r2SCAN+rVV10 predicts that amorphous Si50Al25P25 oxide (remark: a learned potential made the glass) has a mean Born charge (Al) of 2.78 e, a mean Born charge (O) of -1.58 e, a mean Born charge (P) of 3.47 e and a mean Born charge (Si) of 3.22 e.

r2SCAN+rVV10 gives amorphous Hf-Al-Ta-O (cation ratio Hf:Al:Ta = 70:23:7) (remark: a learned potential made the glass) a mean Born charge (Al) of 3.01 e, a mean Born charge (Hf) of 4.95 e, a mean Born charge (O) of -2.38 e and a mean Born charge (Ta) of 5.62 e.

r2SCAN+rVV10 gives amorphous In-Zn-Si-Sn-O (cation ratio In:Zn:Si:Sn = 54:34:6:6) (remark: a learned potential made the glass) a mean Born charge (In) of 3.21 e, a mean Born charge (O) of -2.08 e, a mean Born charge (Si) of 3.28 e, a mean Born charge (Sn) of 3.85 e and a mean Born charge (Zn) of 2.14 e.

r2SCAN+rVV10 predicts that amorphous Zr19.8Si13.3La2.9O50.5N13.4 (remark: a learned potential made the glass) has a mean Born charge (La) of 4.35 e, a mean Born charge (N) of -2.76 e, a mean Born charge (O) of -2.34 e, a mean Born charge (Si) of 3.44 e and a mean Born charge (Zr) of 4.88 e.

r2SCAN+rVV10 predicts that amorphous Si86Mg14 oxide (remark: a learned potential made the glass) has a mean Born charge (Mg) of 1.98 e, a mean Born charge (O) of -1.61 e and a mean Born charge (Si) of 3.17 e.

r2SCAN+rVV10 gives amorphous arsenic-tellurium-selenium (32 at.% As, 29 at.% Te and 39 at.% Se) (remark: a learned potential made the glass) a mean Born charge (As) of 1.62 e, a mean Born charge (Se) of -1.31 e and a mean Born charge (Te) of -0.01 e.

r2SCAN+rVV10 predicts that amorphous Si-B-Al-O (cation ratio Si:B:Al = 65:26:9) (remark: a learned potential made the glass) has a mean Born charge (Al) of 2.64 e, a mean Born charge (B) of 2.16 e, a mean Born charge (O) of -1.58 e and a mean Born charge (Si) of 3.21 e.

r2SCAN+rVV10 predicts that amorphous Ti-Si-Nb-O (cation ratio Ti:Si:Nb = 35:33:32) (remark: a learned potential made the glass) has a mean Born charge (Nb) of 5.79 e, a mean Born charge (O) of -2.23 e, a mean Born charge (Si) of 3.92 e and a mean Born charge (Ti) of 4.72 e.